Simulation summary

HSE06 + SOC run on SnBi₃Ag₃Se₈ (space group R3̄m) finished: intrinsic σ/τ at 300 K = 0.00051 ×10¹⁸ per Ω m s, intrinsic σ/τ at 600 K = 0.12 ×10¹⁸ per Ω m s, intrinsic σ/τ at 900 K = 0.96 ×10¹⁸ per Ω m s
HSE06 + SOC run on BaAlSiH (space group P3m1) finished: intrinsic σ/τ at 600 K = 0.00013 ×10¹⁸ per Ω m s, intrinsic σ/τ at 900 K = 0.011 ×10¹⁸ per Ω m s
r2SCAN + SOC run on InAsS (space group P2₁/m) (remark: The undoped crystal's own electrons and holes change the coefficient by 10 μV/K or more up to 10²⁰ per cm³ at 300 K, up to 10²⁰ at 600 K and up to 10²⁰ at 900 K, and the second set's often at heavier doping and lower temperature too. Those values, of which some even have their sign reversed, hang on the overlap, and on giving electrons and holes the same relaxation time. r2SCAN can close a real gap. HSE06 gives these bands no gap) finished: intrinsic σ/τ at 600 K = 32 ×10¹⁸ per Ω m s, intrinsic σ/τ at 900 K = 38 ×10¹⁸ per Ω m s
HSE06 + SOC run on BeHg₄Se₅ (space group I4̄) finished: intrinsic a-axis conductivity per unit relaxation time (σa/τ) at T = 300 K = 6.6e-05 ×10¹⁸ per Ω m s, intrinsic a-axis conductivity per unit relaxation time (σa/τ) at T = 600 K = 0.026 ×10¹⁸ per Ω m s, intrinsic a-axis conductivity per unit relaxation time (σa/τ) at T = 900 K = 0.23 ×10¹⁸ per Ω m s, σcc/τ at zero doping and T = 300 K = 6.6e-05 ×10¹⁸ per Ω m s, σcc/τ at zero doping and T = 600 K = 0.025 ×10¹⁸ per Ω m s, σcc/τ at zero doping and T = 900 K = 0.23 ×10¹⁸ per Ω m s
r2SCAN + SOC run on Cd₂Si₂As₃P (space group C2) finished: intrinsic σ/τ at 900 K = 0.0010 ×10¹⁸ per Ω m s
r2SCAN + SOC run on hafnium diarsenide (HfAs₂) (space group Pnma) (remark: The undoped crystal's own electrons and holes change the coefficient by 10 μV/K or more up to 10²⁰ per cm³ at 300 K, up to 10²⁰ at 600 K and up to 10²¹ at 900 K, and the second set's often at heavier doping and lower temperature too. Those values, of which some even have their sign reversed, hang on the overlap, and on giving electrons and holes the same relaxation time. r2SCAN can close a real gap) finished: σcc/τ at zero doping and T = 300 K = 23 ×10¹⁸ per Ω m s, σcc/τ at zero doping and T = 600 K = 26 ×10¹⁸ per Ω m s, σcc/τ at zero doping and T = 900 K = 30 ×10¹⁸ per Ω m s
HSE06 + SOC run on SnGa₂MgAs₄ (space group I4̄2m) finished: intrinsic σ/τ at 600 K = 6.6e-05 ×10¹⁸ per Ω m s, intrinsic σ/τ at 900 K = 0.0046 ×10¹⁸ per Ω m s
r2SCAN + SOC run on Rh₂LiSi₂ (space group P4/mbm) (remark: The undoped crystal's own electrons and holes change the coefficient by 10 μV/K or more up to 10²¹ per cm³ at 300 K, up to 10²¹ at 600 K and up to 10²¹ at 900 K, and the second set's often at heavier doping and lower temperature too. Those values hang on the overlap, and on giving electrons and holes the same relaxation time. HSE06 gives these bands no gap) finished: intrinsic σ/τ at 300 K = 360 ×10¹⁸ per Ω m s, intrinsic σ/τ at 600 K = 370 ×10¹⁸ per Ω m s, intrinsic σ/τ at 900 K = 370 ×10¹⁸ per Ω m s
HSE06 + SOC run on Ga₂Sr₃P₄ (space group Pnnm) finished: intrinsic σ/τ at 600 K = 6.9e-05 ×10¹⁸ per Ω m s, intrinsic σ/τ at 900 K = 0.0059 ×10¹⁸ per Ω m s
r2SCAN + SOC run on Ba5As2O2 (space group Ima2) finished: intrinsic a-axis conductivity per unit relaxation time (σa/τ) at T = 900 K = 0.0017 ×10¹⁸ per Ω m s, undoped electrical conductivity over relaxation time along the b axis at 900 K = 0.0011 ×10¹⁸ per Ω m s, σcc/τ at zero doping and T = 900 K = 0.0014 ×10¹⁸ per Ω m s
r2SCAN + SOC run on RhPrC₂ (space group Amm2) (remark: The undoped crystal's own electrons and holes change the coefficient by 10 μV/K or more up to 10²¹ per cm³ at 300 K, up to 10²¹ at 600 K and up to 10²¹ at 900 K, and the second set's often at heavier doping and lower temperature too. Those values, of which some even have their sign reversed, hang on the overlap, and on giving electrons and holes the same relaxation time. r2SCAN can close a real gap) finished: intrinsic σ/τ at 300 K = 100 ×10¹⁸ per Ω m s, intrinsic σ/τ at 600 K = 100 ×10¹⁸ per Ω m s, intrinsic σ/τ at 900 K = 110 ×10¹⁸ per Ω m s
HSE06 + SOC run on InBa₂AsS₅ (space group Cmc2₁) finished: intrinsic σ/τ at 900 K = 6.2e-05 ×10¹⁸ per Ω m s
HSE06 + SOC run on CuHfGe (space group I4/mmm) finished: intrinsic a-axis conductivity per unit relaxation time (σa/τ) at T = 300 K = 470 ×10¹⁸ per Ω m s, intrinsic a-axis conductivity per unit relaxation time (σa/τ) at T = 600 K = 470 ×10¹⁸ per Ω m s, intrinsic a-axis conductivity per unit relaxation time (σa/τ) at T = 900 K = 470 ×10¹⁸ per Ω m s, σcc/τ at zero doping and T = 300 K = 320 ×10¹⁸ per Ω m s, σcc/τ at zero doping and T = 600 K = 320 ×10¹⁸ per Ω m s, σcc/τ at zero doping and T = 900 K = 320 ×10¹⁸ per Ω m s
HSE06 + SOC run on InAsSe (space group Pnma) finished: undoped electrical conductivity over relaxation time along the b axis at 600 K = 9.5e-05 ×10¹⁸ per Ω m s, undoped electrical conductivity over relaxation time along the b axis at 900 K = 0.0097 ×10¹⁸ per Ω m s, σcc/τ at zero doping and T = 600 K = 6.7e-05 ×10¹⁸ per Ω m s, σcc/τ at zero doping and T = 900 K = 0.0059 ×10¹⁸ per Ω m s
r2SCAN + SOC run on SnBaO₂ (space group P2₁/c) finished: σ/τ (undoped, best-conducting axis, 900 K) = 0.00012 ×10¹⁸ per Ω m s, σ/τ (no doping, second principal direction, T = 900 K) = 9.8e-05 ×10¹⁸ per Ω m s, undoped electrical conductivity normalised by relaxation time τ (third principal axis, 900 K) = 9e-05 ×10¹⁸ per Ω m s
r2SCAN + SOC run on RhSi (space group P21/c) (remark: The undoped crystal's own electrons and holes change the coefficient by 10 μV/K or more up to 10²⁰ per cm³ at 300 K, up to 10²¹ at 600 K and up to 10²¹ at 900 K, and the second set's often at heavier doping and lower temperature too. Those values, of which some even have their sign reversed, hang on the overlap, and on giving electrons and holes the same relaxation time. HSE06 gives these bands no gap) finished: σ/τ (undoped, best-conducting axis, 300 K) = 53 ×10¹⁸ per Ω m s, σ/τ (undoped, best-conducting axis, 600 K) = 58 ×10¹⁸ per Ω m s, σ/τ (undoped, best-conducting axis, 900 K) = 65 ×10¹⁸ per Ω m s, σ/τ (no doping, second principal direction, T = 300 K) = 35 ×10¹⁸ per Ω m s, σ/τ (no doping, second principal direction, T = 600 K) = 35 ×10¹⁸ per Ω m s, σ/τ (no doping, second principal direction, T = 900 K) = 41 ×10¹⁸ per Ω m s
HSE06 + SOC run on CdHgSe₂ (space group Cm) finished: intrinsic σ/τ at 300 K = 3.5e-05 ×10¹⁸ per Ω m s, intrinsic σ/τ at 600 K = 0.019 ×10¹⁸ per Ω m s, intrinsic σ/τ at 900 K = 0.19 ×10¹⁸ per Ω m s
HSE06 + SOC run on Nb₃TeCl₇ (space group P3̄m1) (remark: The electrons are so heavy that they may hop rather than move in bands, which the calculation assumes) finished: intrinsic σ/τ at 900 K = 0.00046 ×10¹⁸ per Ω m s
HSE run on AlSmGe (space group I4₁md) finished: intrinsic a-axis conductivity per unit relaxation time (σa/τ) at T = 300 K = 35 ×10¹⁸ per Ω m s, intrinsic a-axis conductivity per unit relaxation time (σa/τ) at T = 600 K = 48 ×10¹⁸ per Ω m s, intrinsic a-axis conductivity per unit relaxation time (σa/τ) at T = 900 K = 65 ×10¹⁸ per Ω m s, σcc/τ at zero doping and T = 300 K = 16 ×10¹⁸ per Ω m s, σcc/τ at zero doping and T = 600 K = 23 ×10¹⁸ per Ω m s, σcc/τ at zero doping and T = 900 K = 36 ×10¹⁸ per Ω m s
HSE06 + SOC run on silver bismuth telluride (AgBiTe₂) (space group R3̄m) finished: intrinsic a-axis conductivity per unit relaxation time (σa/τ) at T = 300 K = 0.28 ×10¹⁸ per Ω m s, intrinsic a-axis conductivity per unit relaxation time (σa/τ) at T = 600 K = 4.3 ×10¹⁸ per Ω m s, intrinsic a-axis conductivity per unit relaxation time (σa/τ) at T = 900 K = 14 ×10¹⁸ per Ω m s, σcc/τ at zero doping and T = 300 K = 0.29 ×10¹⁸ per Ω m s, σcc/τ at zero doping and T = 600 K = 4.4 ×10¹⁸ per Ω m s, σcc/τ at zero doping and T = 900 K = 14 ×10¹⁸ per Ω m s
HSE06 + SOC run on BiCa₂Ba₂SbS (space group I4mm) finished: intrinsic a-axis conductivity per unit relaxation time (σa/τ) at T = 300 K = 4.2e-05 ×10¹⁸ per Ω m s, intrinsic a-axis conductivity per unit relaxation time (σa/τ) at T = 600 K = 0.024 ×10¹⁸ per Ω m s, intrinsic a-axis conductivity per unit relaxation time (σa/τ) at T = 900 K = 0.25 ×10¹⁸ per Ω m s, σcc/τ at zero doping and T = 300 K = 3.3e-06 ×10¹⁸ per Ω m s, σcc/τ at zero doping and T = 600 K = 0.0023 ×10¹⁸ per Ω m s, σcc/τ at zero doping and T = 900 K = 0.027 ×10¹⁸ per Ω m s
r2SCAN + SOC run on cobalt phosphoselenide (CoPSe) (space group Pbca) (remark: The undoped crystal's own electrons and holes change the coefficient by 10 μV/K or more up to 10¹⁹ per cm³ at 900 K, and the second set's often at heavier doping and lower temperature too. Those values hang on the gap, and on giving electrons and holes the same relaxation time. r2SCAN usually makes a gap too narrow) finished: intrinsic σ/τ at 600 K = 0.0023 ×10¹⁸ per Ω m s, intrinsic σ/τ at 900 K = 0.069 ×10¹⁸ per Ω m s
r2SCAN + SOC run on Ba2MgSbAs (space group Cmc21) (remark: The undoped crystal's own electrons and holes change the coefficient by 10 μV/K or more up to 10¹⁸ per cm³ at 900 K, and the second set's often at heavier doping and lower temperature too. Those values hang on the gap, and on giving electrons and holes the same relaxation time. r2SCAN usually makes a gap too narrow. HSE06 gives these bands a gap of 1.24 eV) finished: intrinsic σ/τ at 600 K = 0.00014 ×10¹⁸ per Ω m s, intrinsic σ/τ at 900 K = 0.0080 ×10¹⁸ per Ω m s
r2SCAN + SOC run on Sr₄SbNTe (space group Cmcm) (remark: The undoped crystal's own electrons and holes change the coefficient by 10 μV/K or more up to 10¹⁹ per cm³ at 900 K, and the second set's often at heavier doping and lower temperature too. Those values hang on the gap, and on giving electrons and holes the same relaxation time. r2SCAN usually makes a gap too narrow. HSE06 gives these bands a gap of 1.09 eV) finished: intrinsic σ/τ at 600 K = 0.0043 ×10¹⁸ per Ω m s, intrinsic σ/τ at 900 K = 0.079 ×10¹⁸ per Ω m s